DFT results

* Y2NbPd9 in P4/mmm: r²SCAN reflection dip wavelength λ$_{dip}$ 520 nm, reflectivity at the dip 52 %
* cubic Zr$_{6}$Zn$_{23}$As in Fm$\bar{3}$m: r²SCAN reflection dip wavelength λ$_{dip}$ 420 nm, reflectivity at the dip 50 %
* orthorhombic LaMg$_{2}$Ga$_{6}$ in Immm: r²SCAN reflection dip wavelength λ$_{dip}$ 470 nm, reflectivity at the dip 59 %
* orthorhombic Ta$_{4}$WMo$_{3}$ in Pmmm: r²SCAN reflection dip wavelength λ$_{dip}$ 490 nm, reflectivity at the dip 47 %
* orthorhombic Sc$_{3}$RhIn$_{2}$AlGe$_{2}$ in Amm2: r²SCAN reflection dip wavelength λ$_{dip}$ 650 nm, reflectivity at the dip 47 %
* monoclinic La$_{6}$N$_{2}$Se$_{3}$S in C2/m: r²SCAN reflection dip wavelength λ$_{dip}$ 590 nm, reflectivity at the dip 8 %
* hexagonal Sc$_{6}$MnSb$_{2}$ in P$\bar{6}$2m: r²SCAN reflection dip wavelength λ$_{dip}$ 480 nm, reflectivity at the dip 34 %
* orthorhombic LaCu$_{2}$AsN in Cmcm: r²SCAN reflection dip wavelength λ$_{dip}$ 430 nm, reflectivity at the dip 34 %
* rhombohedral Y$_{3}$Ag$_{4}$SnS$_{8}$ in R$\bar{3}$m: r²SCAN reflection dip wavelength λ$_{dip}$ 550 nm, reflectivity at the dip 22 %
* Hf3CuAu2Al3 in P-62m: r²SCAN reflection dip wavelength λ$_{dip}$ 460 nm, reflectivity at the dip 51 %
* Gd3Ni6Al2 in Im-3m: r²SCAN reflection dip wavelength λ$_{dip}$ 390 nm, reflectivity at the dip 45 %
* rhombohedral Sc$_{2}$Ni$_{3}$Ge in R$\bar{3}$m: r²SCAN reflection dip wavelength λ$_{dip}$ 430 nm, reflectivity at the dip 43 %